First-principles data

Formula & Symmetry & Case & Theory & Result \\
\hline
Pt$_{3}$Mg$_{2}$O$_{8}$ & C2/m & $\mathrm{Pt_{Mg}}$ & r2SCAN with HSE06 band edges & PL band width W(300 K) for electron capture by the +1 state 0.35 eV \\
W2Ru & Cmmm & - & LDA & density of states within about 0.2 eV of the Fermi energy 0.811 states/eV per atom \\
calcium nitride chloride & R-3m & - & r2SCAN & Ca-projected mean phonon frequency 212 cm-1; N-projected mean phonon frequency 373 cm-1; Cl-projected mean phonon frequency 159 cm-1 \\
AuAg3 & I4/mmm & -3% biaxial strain in the (001) plane & MACE-MPA-0 (machine-learned potential) & lowest zone-center optical phonon frequency (negative if imaginary) 78.80 cm-1 \\